Simulation summary

Task: estimate the PET-OMAD-S (machine-learned potential) result for monoclinic magnesium copper tin selenide MgCu$_2$SnSe$_4$ (C2/m) (remark: doubtful: it relaxed to a cell whose proportions differ from the given one's by over 8%).
Answer: unit cell volume (16 atoms) 305.3 Å³ and volume per atom 19.08 Å³

Task: estimate the DFT (LDA) result for triclinic HfGeSi$_2$N$_4$O$_2$ (P1).
Answer: unit cell volume (10 atoms) 136.8 Å³

Q: What does PET-OMAD-S (machine-learned potential) give for cubic silver lead antimonide AgPbSb (F$\bar{4}$3m)?
A: The unit cell volume (12 atoms) is 320.7 Å³.

Q: What does r2SCAN+U+rVV10 give for triclinic sodium iron oxide Na$_5$Fe$_6$O$_{12}$ (P$\bar{1}$)?
A: The unit cell volume is 250.7 Å³ and the number of formula units Z is 1.